Crystal  Space group  Functional  Result
SnLi4S4  No. 121  r2SCAN  cell volume (18 atoms) 393.5 Å³
SiO2  Pbca  r2SCAN  cell volume V 192.7 Å³; number of atoms in the cell 24
Ag4Si2TeSe5  Cm  PBEsol  unit cell volume 597.4 Å³; number of formula units Z 2
MgSc2ZrO  P4/mmm  PBEsol  cell volume (5 atoms) 87.32 Å³
SrPb2I6  P-31m  r2SCAN+rVV10  conventional cell volume (9 atoms) 390.3 Å³
AuCsI2  No. 12  r2SCAN+rVV10  unit cell volume 333.9 Å³; number of atoms in the cell 8; volume per atom 41.74 Å³
Al7P6Sb  R3m  r2SCAN  volume of the unit cell (hexagonal axes, 42 atoms) 910.3 Å³
Li9NTe3  No. 221  BEEF-vdW  unit cell volume 226.0 Å³; number of formula units Z 1